* Ti8C4O3 (C2/m): r2SCAN total magnetic moment 0.00 μB/formula unit